Ca₂Bi₂O₅ in P-1 / DD-RSH-CAM with spin-orbit coupling / calculated band gap Eg: 4.59 eV